DFT results

Sc$_{4}$In$_{2}$O [I4/mmm, No. 139] by r2SCAN => unit cell volume (14 atoms) 286.4 Å³, volume per atom 20.46 Å³
La$_{2}$Au$_{6}$Al$_{3}$ [R-3c, No. 167] by r2SCAN => unit cell volume (hexagonal axes, 66 atoms) 1336 Å³
P2Se5 [P21/c] by r2SCAN => unit cell volume (Z = 4) 815.9 Å³, volume per atom 29.14 Å³
Mn$_{5}$Co$_{2}$ [C2/c, No. 15] by MACE-MPA-0 (machine-learned potential) => unit cell volume (28 atoms) 297.6 Å³
Zr$_{6}$BSnSi [P-6, No. 174] by PBEsol => unit cell volume 172.9 Å³, number of formula units Z 1
InGaAsSb [P3m1] by PBEsol => unit cell volume 114.2 Å³, number of atoms in the cell 4, volume per atom 28.54 Å³
ScTa2Ga4 [I4/mmm] by PBEsol => unit cell volume 238.1 Å³, number of formula units Z 2
HfIrSi [Pnma, No. 62] by r2SCAN => unit cell volume (12 atoms) 188.3 Å³
TaNi$_{2}$Te$_{2}$ [Pnma, No. 62] by r²SCAN+D3(BJ) => unit cell volume 391.1 Å³, number of formula units Z 4, volume per atom 19.55 Å³
TaRe$_{2}$S$_{4}$Se$_{2}$ [P3m1, No. 156] by rev-vdW-DF2 => unit cell volume 180.3 Å³, number of atoms in the cell 9
TiZrSe4 [Imma] by PBE => unit cell volume 593.6 Å³, number of formula units Z 4, volume per atom 24.73 Å³
CaPb$_{2}$ [P6$_{3}$/mmc, No. 194] by LDA => unit cell volume 174.6 Å³, number of formula units Z 2